Simulation summary

We ran r²SCAN on GaAlTe3 in Cc and found that its formation energy is -0.47 eV per atom.

When Mg3Ir2Cu in Cmmm is calculated with HSE06, the formation energy is -0.34 eV per atom.

When RbNa2CeCl6 in R3 is calculated with r²SCAN+U, the formation energy is -2.35 eV per atom.

We ran r²SCAN on Y2Mn3Ge5 in Ibam and found that its formation energy is -0.45 eV per atom.

We ran r²SCAN+rVV10 on TlPrP2Se6 in P21/c and found that its formation energy is -0.79 eV per atom.

We ran r²SCAN on Sr2PbO4-type cadmium orthostannate and found that its formation energy is -1.55 eV per atom.

We ran r²SCAN+rVV10 on PdSiSe3 in C2/m and found that its formation energy is -0.46 eV per atom.

We ran r²SCAN on NaC2O2 in P21/c and found that its formation energy is -1.07 eV per atom.